Simulation summary

formula	space group	method	magnetization due to electron spin [T]
Fe3Rh4Al	Pmmm	r2SCAN+SOC	1.44